Calculated properties

GdRu₂Al₁₀ (Cmcm)
functional: r2SCAN meta-GGA
average atomic basin volume of gadolinium from Bader analysis: 17.8 Å3
average atomic basin volume of ruthenium from Bader analysis: 37.2 Å3
average atomic basin volume of aluminum from Bader analysis: 11.8 Å3

antiperovskite Y₃InC
functional: DFT (PBEsol)
compression modulus: 84 GPa

Sb₃SeS₃ (P1̄)
functional: HSE06 hybrid DFT
calculated Eg: 0.0 eV

ordered FrBr₀.₅Cl₀.₅ (R3̄m)
functional: r2SCAN+rVV10
distance to the convex hull: 52 meV per atom
density: 4.96 g/cm^3
E_form (SOC): -2.077 eV atom⁻¹